Computed values

A Hᵢ center in zinc carbodiimide in I4̄2d, No. 122 was studied in r2SCAN with HSE06 band edges, where its transition level ε(+/-) measured from the VBM equals 2.63 eV and its transition level ε(+/-) measured down from the CBM equals 2.27 eV. Within r2SCAN+rVV10 with HSE06 band edges, an O(Te) center in Ba₂Ge₂Te₅ in Pna2₁, No. 33 (4a site at (0.06, 0.68, 0.95)) is found to have a transition level ε(0/2-) measured from the VBM of 1.28 eV and a transition level ε(0/2-) measured down from the CBM of 0.07 eV. Within DFT-HSE06, a La(Sr) center in Li₄SrP₂ in R3̄m, No. 166 is found to have a transition level ε(+/0) measured from the VBM of 1.62 eV and a transition level ε(+/0) measured down from the CBM of 0.03 eV. A nearest-neighbor Ta(Hf)–In(Hf) pair in monoclinic hafnium(IV) oxide was studied in PBE0, where its transition level ε(+/0) measured from the VBM equals 0.72 eV, its transition level ε(0/-) measured from the VBM equals 5.17 eV and its transition level ε(-/2-) measured from the VBM equals 5.80 eV.